Simulation summary

At the DFT-r2SCAN level, hexagonal Ru2TiGe (ruthenium titanium germanide) (space group No. 194) shows a magnetization M of 0.00 Bohr magnetons per atom.
According to DFT-r2SCAN, the (100) facet of tetragonal Ni2Pt3Zn intermetallic (space group No. 123) (top layer half a layer of Pt, then Ni2Zn) has a sphere-integrated magnetisation of the outermost platinum atoms of 0.23 Bohr magnetons and a sphere-integrated magnetisation of the outermost nickel atoms of 1.09 Bohr magnetons.
At the r2SCAN+SOC level, monoclinic HgZn2Se3 (mercury zinc selenide) (space group No. 9) (remark: The undoped crystal's own electrons and holes change the coefficient by 10 μV/K or more up to 10¹⁸ per cm³ at 900 K, and the second set's often at heavier doping and lower temperature too. Those values hang on the gap, and on giving electrons and holes the same relaxation time. r2SCAN usually makes a gap too narrow. HSE06 gives these bands a gap of 1.32 eV) shows a σ/τ in the direction of maximum conductivity at zero doping and T = 600 K of 0.0016 ×10¹⁸ per Ω m s, a σ/τ in the direction of maximum conductivity at zero doping and T = 900 K of 0.040 ×10¹⁸ per Ω m s, a second-highest principal conductivity over scattering time at 600 K without doping of 0.0015 ×10¹⁸ per Ω m s, a second-highest principal conductivity over scattering time at 900 K without doping of 0.037 ×10¹⁸ per Ω m s, an undoped conductivity-to-relaxation-time ratio in the third most conductive principal direction at 600 K of 0.0015 ×10¹⁸ per Ω m s and an undoped conductivity-to-relaxation-time ratio in the third most conductive principal direction at 900 K of 0.037 ×10¹⁸ per Ω m s.
According to r2SCAN+rVV10, hexagonal molybdenum mononitride (11-20) on a hexagonal ruthenium(10-11) substrate has a work of separation of 5.01 J/m², a shortest interatomic distance across the interface of 2.04 angstrom and a contact potential difference of -0.955 eV.
According to DFT-r2SCAN, hexagonal ZrPdAs (zirconium palladium arsenide) (space group No. 189) has a bulk modulus of 153 GPa.
According to DFT-r2SCAN, tetragonal Ag2MnPbSe4 (silver manganese lead selenide) (space group No. 121) has a magnetization M of 0.50 Bohr magnetons per atom.
According to r2SCAN+U, tavorite-type LiCrPO4F has a shear modulus of elasticity of 60 GPa and a Young's modulus of 149 GPa.
According to DFT-r2SCAN, monoclinic Pd2ScF8 (palladium scandium fluoride) (space group No. 12) has a maximum local spin magnetic moment μ_spin within a sphere of 0.29 Bohr magnetons.
At the PBEsol+SOC level, tetragonal Pt3Ni2Au intermetallic (space group No. 123) (at 10 GPa) shows a magnetization M of 0.27 Bohr magnetons per atom.
At the DFT-r2SCAN level, triclinic LaAgSe2O8 (space group No. 2) shows a distance to the convex hull of 0.0 meV/atom, an E_coh per atom of 4.28 eV/atom and a mass per unit volume of 5.03 g/cm³.
According to r2SCAN+U, MnPtO4 (space group Cmmm) (remark: has imaginary modes; without LO-TO splitting) has a highest phonon wavenumber at q = 0 (without LO–TO splitting) of 730 cm-1.
According to DFT-r2SCAN, Z-phase NbCrN (remark: The state that began with all its spins parallel has lost its moments, and lies 50 meV per spin above this order in r2SCAN, which is far less than parallel spins do in the model. So its spins don't follow the model, and none of these values can be relied on) has an AFM ordering temperature (TN) of 794 K, a TMF of 1460 K, a Weiss temperature θW of -1570 K and an energy width of the spin-wave spectrum of 838 meV.
According to HSE06+SOC, orthorhombic PtSiSb (space group No. 61) has a 300 K thermoelectric power (TEP) without doping of 348 μV/K, a 600 K thermoelectric power (TEP) without doping of 198 μV/K and a 900 K thermoelectric power (TEP) without doping of 132 μV/K.
According to r2SCAN+U and HSE06, monoclinic CoFeF4 (cobalt iron fluoride) (space group No. 14) has an ε_inf of 2.40, an ionic permittivity of 3.82, a refractive index n of 1.55, a birefringence Δn of 0.016, a below-gap reflectance of 0.047 and an electronic part of the polarisability (αel) of 5.45 Å³ per formula unit.
At the DFT-r2SCAN level, the (331) surface of Gd2Mo2O7 (space group Fd-3m) shows a surface formation energy of 1.36 J/m².
At the r2SCAN+SOC level, tetragonal LaCu2Zn4 intermetallic (space group No. 139) shows an average DOS within approximately ±0.4 eV of the Fermi level of 0.292 states/eV per atom.
According to the study of doping limits (r2SCAN, against HSE06's band edges), SrZrO3 (space group Pnma) has an n-type doping limit (E_CBM − EF) of -0.36 eV.
At the r2SCAN+U level, BiFeVO5 (space group P-1) shows a stiffness coefficient c44 of 34.0 GPa, a stiffness coefficient c55 of 43.0 GPa, a stiffness coefficient c66 of 29.1 GPa, a stiffness coefficient c14 of 2.8 GPa, a stiffness coefficient c15 of 1.3 GPa and a stiffness coefficient c16 of 11.1 GPa.
According to rMS-RPBEl, tetragonal CuTlTe2 (copper thallium telluride) (space group No. 122) has an average DOS within approximately ±0.2 eV of the Fermi level of 0.110 states/eV per atom.
According to DFT-HSE06, Cr_Ti (11-fold site) in hexagonal Ti (space group No. 191) (1 in 36) has an average DOS within approximately ±0.4 eV of the Fermi level of 0.675 states/eV per atom.
At the r2SCAN shifted to the HSE06 gap level, monoclinic BiYO2Se (space group No. 11) shows a n(0) of 2.53, an ε_inf of 6.40, a refractive index at 589 nm of 2.70, a static electronic birefringence of 0.140, a birefringence at 589 nm of 0.177 and an Abbe number of 12.
At the r2SCAN+SOC level, mobile holes (h⁺) in trigonal Y6BaSi3B6O24F2 (space group No. 156) (remark: The holes are so heavy that they may hop rather than move in bands, which the calculation assumes) shows a thermopower at 600 K for a doping level of 1e+18 cm⁻³ of 855 μV/K, a thermopower at 600 K for a doping level of 1e+19 cm⁻³ of 657 μV/K, a thermopower at 600 K for a doping level of 1e+20 cm⁻³ of 458 μV/K and a thermopower at 600 K for a doping level of 1e+21 cm⁻³ of 258 μV/K.
At the r2SCAN+U level, v_V^{0} in orthorhombic GaVO4 (gallium vanadium oxide) (space group No. 63) shows a total magnetic moment difference (cell with one vacancy minus perfect cell) of 1 Bohr magnetons.
At the DFT-r2SCAN level, tetragonal Cu2Sr2TeSeF2 (space group No. 99) shows a Fröhlich α (electrons) of 1.24, a polaronic binding energy of a conduction electron of 36 meV, a polaron effective mass m*p (electron) of 0.39 m₀ and an average longitudinal optical (LO) phonon energy of 28 meV.